First-principles data

| crystal | space group | method | result |
|---|---|---|---|
| CdCsSbTe₃ | Cmcm | r2SCAN+rVV10 | E_f -0.6 eV/atom |
| NiPt₂Si | I4/mcm | DFT-r2SCAN | net magnetic moment μ 0.0 Bohr magnetons per atom |